When BiCuO2 (#194) is calculated with DFT-r2SCAN, the volume is 17.2 Å³/atom. When CsGaNpBr6 (#149) is calculated with r2SCAN+rVV10, the effective mass of holes in the a–b plane is 8.9 mₑ and the m_h* along c is 4.0 mₑ. When AgMnTe3 (#15) is calculated with r2SCAN+rVV10, the total magnetic moment per atom is 0.76 μ_B/atom. We ran DFT-r2SCAN on Pa2AsN2 (#164) and found that its optical reflectivity R at 450 nm is 42 %, its optical reflectivity R at 550 nm is 45 %, its optical reflectivity R at 633 nm is 43 % and its optical reflectivity R at 650 nm is 42 %. We ran DFT-r2SCAN on ZnHfF6 (#225) and found that its volume is 16.2 Å³/atom. We ran r2SCAN with HSE06 band edges on a v_Se center in Cu2Al2SeS3 (#5) and found that its emission FWHM at 300 K for hole capture in charge state -1 is 0.29 eV. We ran DFT-r2SCAN on CrNi12Zn3 (#123) and found that its rigidity modulus is 88 GPa and its Young's modulus of elasticity is 230 GPa. We ran r2SCAN+rVV10 on C6H9KO8 (#4) and found that its elastic constant C44 is 16.2 GPa, its elastic constant C55 is 16.5 GPa, its elastic constant C66 is 14.1 GPa, its elastic constant C15 is 9.8 GPa, its elastic constant C25 is -2.2 GPa and its elastic constant C35 is 7.4 GPa. We ran DFT-PBEsol on AuAl (#198) (lattice parameters set to PdAl values) and found that its density of electronic states g(E) within roughly 0.2 eV on either side of the Fermi level is 0.186 states/eV per atom. When v_Zn–Sn_Ga in IGZO (#10) (alloy with ordered site occupancy) is calculated with DFT-HSE06 (remark: the host may rearrange around Sn_Ga–v_Zn(+2); a lower state of Sn_Ga–v_Zn(+2) may be missing; the host may rearrange around v_Zn(+1); a lower state of v_Zn(+1) may be missing), the pairing energy for Sn_Ga^{1+} + v_Zn^{1+} → (Sn_Ga-v_Zn)^{2+} (energy cost of separating the pair) is 0.27 eV. We ran DFT-r2SCAN on the Rh5B4(10-10) surface (#194) (top layer Rh (out of Rh3B4), then 2 B (out of Rh3B4), a half layer of Rh, Rh3B2 (out of Rh3B4), Rh2B4 (out of Rh3B4) and 4 Rh) and found that its work function is 4.95 eV. When fcc Pt(100) on cubic MgRh2O4(100) is calculated with r2SCAN+rVV10, the shortest interfacial contact distance is 2.01 Å and the interfacial dipole shift is 0.654 eV.